Simulation summary

formula, space group, functional, calculated onset above band gap [eV], direct absorption at 589 nm [per μm], efficiency of an ideal solar cell 0.5 μm thick by direct absorption [%]
tetragonal Rb2GeBr4, "I4/mmm, No. 139", r2SCAN+rVV10 shifted to the HSE06 gap, 0.00, 11, 31.2